Task: estimate the HSEsol result for Mg<sub>8</sub>NSb<sub>15</sub>Sn<sub>8</sub> (C2).
Answer: unit cell volume 2030 Å³ and number of atoms in the cell 64

Task: estimate the OFR2 result for AlBiO<sub>6</sub>Sr<sub>2</sub> (I4/m).
Answer: unit cell volume 250.7 Å³ and number of formula units Z 2

Task: estimate the SevenNet-0 (machine-learned potential) result for MgSc2SnO6 (P-6m2).
Answer: unit cell volume (10 atoms) 124.0 Å³ and volume per atom 12.40 Å³

Task: estimate the r²SCAN result for CaLaRu<sub>2</sub>Sn<sub>2</sub> (P4mm).
Answer: unit cell volume (Z = 1) 147.1 Å³ and volume per atom 24.52 Å³

Q: What does SevenNet-l3i5 (machine-learned potential) give for O<sub>3</sub>Y<sub>2</sub> (P4<sub>2</sub>/nnm)?
A: The conventional cell volume is 154.2 Å³ and the number of formula units Z is 2.

Task: estimate the GGA-PBEsol result for InLiS<sub>2</sub> (R3m).
Answer: conventional cell volume (hexagonal axes) 244.4 Å³, number of atoms in the cell 12 and volume per atom 20.36 Å³

Q: What does r²SCAN give for NiRu<sub>3</sub>ScY (R3m)?
A: The unit cell volume (hexagonal axes, Z = 3) is 293.4 Å³.

Task: estimate the r2SCAN-L result for Ga<sub>2</sub>SeSi (Aem2).
Answer: unit cell volume 747.9 Å³, number of atoms in the cell 32 and volume per atom 23.37 Å³

Q: What does PBE+U give for O<sub>3</sub>TiV (R3c)?
A: The unit cell volume (hexagonal axes, 30 atoms) is 325.5 Å³.

Task: estimate the r2SCAN+rVV10 result for Br<sub>2</sub>Cl<sub>2</sub>Te (I-42m).
Answer: unit cell volume (40 atoms) 1262 Å³ and volume per atom 31.56 Å³

Task: estimate the GGA-PBEsol result for AgCNO (Pnnm).
Answer: unit-cell volume 239.2 Å³ and number of atoms in the cell 16

Q: What does GGA-PBEsol give for B<sub>2</sub>NbTa (R-3m)?
A: The volume of the unit cell (hexagonal axes) is 143.7 Å³ and the number of formula units Z is 3.